Simulation summary

With WC, we obtain for Ca2Cu3O5 (Cmmm) a unit cell volume (Z = 2) of 234.3 Å³.
With HSE06, we obtain for HfZrMoZn (P4mm) a volume of the unit cell of 74.39 Å³, a number of formula units Z of 1 and a volume per atom of 18.60 Å³.
Calculations on Ta2SiGe3 (Amm2) with PET-OMat-S (machine-learned potential) yield a unit-cell volume of 192.6 Å³ and a number of atoms in the cell of 12.
With r2SCAN+rVV10, we obtain for Zn3NiS5 (Cm) a cell volume V of 2645 Å³, a number of formula units Z of 16 and a volume per atom of 18.37 Å³.
Calculations on Hf3TiSe5Te3 (P3m1) with r2SCAN+rVV10 yield a unit-cell volume (12 atoms) of 316.8 Å³ and a volume per atom of 26.40 Å³.
With PBEsol, we obtain for Mn6N (P-31m) a volume of the conventional unit cell of 68.03 Å³ and a number of atoms in the cell of 7.
With r2SCAN, we obtain for LiRhS2 (R-3m) a cell volume V (hexagonal axes, Z = 3) of 190.7 Å³.
With PET-OMat-S (machine-learned potential), we obtain for VSn (I4/mmm) a unit cell volume of 155.7 Å³, a number of atoms in the cell of 8 and a volume per atom of 19.46 Å³.